First-principles data

DFT-r2SCAN gives a neutral Sc vacancy (site 4 of 4) in Sc4InGaN6 in Pmm2 (24-atom cell) an average outward breathing displacement of the defect's nearest neighbours of 0.116 Å and a largest atomic shift in the host crystal of 0.153 Å.
r2SCAN+rVV10 with HSE06 band edges predicts that Te vacancy in CsErCdTe3 in Cmcm (site 8f at 0 0.38 0.54) (remark: further charges may be stable) has a number of unpaired electrons in the +2 charge state of 0.00, a number of unpaired electrons in the +1 charge state of 1 and a number of unpaired electrons in the 0 charge state of 0.00.
r2SCAN shifted to the HSE06 gap predicts that Pb2B2O5 in P1 has a n∞ of 2.04, an ε_inf of 4.14, a n at 589 nm of 2.10, a static electronic birefringence of 0.050, a Δn(589 nm) of 0.055 and a constringence of 23.
r2SCAN+rVV10 gives Na3Bi in Fm-3m a stiffness matrix element C11 of 26.8 GPa, a stiffness matrix element C12 of 19.7 GPa and a stiffness matrix element C44 of 26.4 GPa.
DFT-r2SCAN predicts that CuSnAs2 in No. 31 has an electric field gradient Vzz at Cu of 1.10 ×10²¹ V/m², an electric field gradient asymmetry η at the copper nucleus of 0.80, a size of the Cu NMR quadrupolar coupling CQ of 5.83 MHz, a Cu NQR frequency ν_NQR (highest line) of 3.21 MHz, an electric field gradient Vzz at Sn of -7.73 ×10²¹ V/m² and an electric field gradient asymmetry η at the tin nucleus of 0.26.
DFT-r2SCAN predicts that CaGa in I4/mmm has an average Bader charge of Ca of 1.29 e and an average Bader charge of Ga of -1.29 e.
DFT-r2SCAN gives Ni2PtCu in No. 65 a bare plasma frequency ωpl of 5.78 eV, a √⟨v_F²⟩ of 4.27 ×10⁵ m/s, a ρλ of 7.35 ×10⁻¹⁶ Ω m², a smallest intraband plasma frequency of 5.31 eV, a largest principal value of ωp of 6.57 eV and a ρλ along the most favorable axis of 5.87 ×10⁻¹⁶ Ω m².
r2SCAN+rVV10 with HSE06 band edges predicts that As on Te's site in CuGa3As2Te2 in P-4m2 (in the growth that favours it most) has a ΔEf(q = 0) with the Fermi energy at the VBM of 0.62 eV and a ΔEf(q = -1) with the Fermi energy at the VBM of 0.65 eV.
DFT-r2SCAN gives Ba8Nb7O24 in P3m1 a Ba 5d projected DOS at the Fermi level (states/eV per Ba atom) of 0.025, a Nb 4d projected DOS at the Fermi level (states/eV per Nb atom) of 0.56 and an O 2p projected DOS at the Fermi level (states/eV per O atom) of 0.030.
DFT-r2SCAN predicts that RhTi3Te6 in No. 148 has an incompressibility of 58 GPa.
DFT-r2SCAN predicts that Ca3Al2As4 in C2/c (at 600 K) has a lattice contribution to the thermal conductivity of 1.1 W/mK, a kL (no isotope scattering) of 1.1 W/mK, a phonon thermal conductivity for a grain size of 100 nm of 0.95 W/mK, a thermal diffusivity of the lattice of 0.65 mm²/s, a ρc_v of 1.68 MJ/(m³ K) and a heat-capacity-weighted anharmonic linewidth (% of frequency) of 5.1.
r2SCAN+rVV10 shifted to the HSE06 gap gives C20H40N4P2 in No. 2 a refractive index at 589 nm for light polarized at 21° to a of 1.67, a principal refractive index at 589 nm (19° from b) of 1.73 and a principal refractive index at 589 nm (axis inclined 34° to c) of 1.77.
DFT-r2SCAN gives a complex of substitutional Y on the Zr site and an O vacancy (Y_Zr–V_O) in baddeleyite (zirconium(IV) oxide) a minimum computed energy of the pair at 3.61 Å relative to the pair at its shortest separation (total charge +1) of 0.24 eV, a minimum computed energy of the pair at 3.75 Å relative to the pair at its shortest separation (total charge +1) of 0.37 eV, a minimum computed energy of the pair at 3.96 Å relative to the pair at its shortest separation (total charge +1) of 0.29 eV, a minimum computed energy of the pair at 4.31 Å relative to the pair at its shortest separation (total charge +1) of 0.37 eV, a minimum computed energy of the pair at 4.57 Å relative to the pair at its shortest separation (total charge +1) of 0.33 eV and a minimum computed energy of the pair at 4.81 Å relative to the pair at its shortest separation (total charge +1) of 0.31 eV.
r2SCAN+rVV10 predicts that I-42m Ag2ZnSnS4(103) on I-42d AgAlS2(103) has a work of separation W_sep of 1.48 J m⁻², a minimum atom–atom distance between film and substrate of 2.24 Å and an interfacial dipole energy of -0.978 eV.
DFT-r2SCAN gives YSc2PdO in No. 123 an Y 4d projected DOS at the Fermi level (states/eV per Y atom) of 1.04, a Sc 3d projected DOS at the Fermi level (states/eV per Sc atom) of 1.42, a Pd 4d projected DOS at the Fermi level (states/eV per Pd atom) of 0.30 and an O 2p projected DOS at the Fermi level (states/eV per O atom) of 0.024.
DFT-HSE06 predicts that substitutional Fe on the Mg site (Fe_Mg) in Bi6MgO8(SO4)2 in No. 5 has an ε(0/+1) − Ev of 2.09 eV and a donor ionization energy (0/+1) of 2.22 eV.
DFT-HSE06 predicts that C on N's site in Mg2InPN4 in Pmn21 (site 2a at 0 0.39 0.08) has an ε(0/+1) − Ev of 0.60 eV, a donor ionization energy (0/+1) of 2.62 eV, an acceptor ionization energy (-1/0) of 1.89 eV and an Ec − ε(-1/0) of 1.33 eV.
DFT-r2SCAN gives Y3Pt in Pnma (no spin) an E_form of -0.7 eV per atom.
DFT-r2SCAN gives La in place of Ti at the interface of TiSi(010) on Si(110) (1.59×10¹⁴ per cm²) (remark: the contact is strongly strained; a lone dopant may differ; an idealized interface; this method failed its lab check) a segregation energy from bulk TiSi of -3.11 eV.
DFT-r2SCAN predicts that Zr3Ir2Cu in No. 65 has a n(Zr 4d) per atom summed over filled states of 3.0, a DOS-weighted average of E − EF over occupied Zr 4d states of -2.95 eV, a n(Ir 5d) per atom summed over filled states of 8.0, a DOS-weighted average of E − EF over occupied Ir 5d states of -3.48 eV, a n(Cu 3d) per atom summed over filled states of 9.7 and a DOS-weighted average of E − EF over occupied Cu 3d states of -3.34 eV.
DFT-PBEsol predicts that MgLaAg2Hg2 in No. 164 has an incompressibility of 70 GPa.
r2SCAN+rVV10 gives PrTbH2Br4 in No. 187 a density of states effective mass for electrons of 7.0 m0, a conduction-band effective DOS at room temperature of 4.6e+20 cm⁻³, a gap to the next-higher conduction band of 0.00 eV, a hole eff. mass of 2.5 m0, a DOS effective mass m*_DOS (holes) of 2.5 m0 and a VB effective density of states at room temperature of 1e+20 cm⁻³.
r2SCAN with HSE06's shift predicts that melt-quenched amorphous In8As16Te76 (at.%) has a refractive index n at λ = 1550 nm of 4.441.
DFT-PBEsol gives fluorite-type dibismuth tetroxide an E_form of -1.0 eV per atom.